DFT results

| Formula | Symmetry | Functional | Unit cell volume [Å³] | Number of atoms in the cell |
|---|---|---|---|---|
| B2 WMo | Pm-3m | DFT (r2SCAN) | 31.53 | 2 |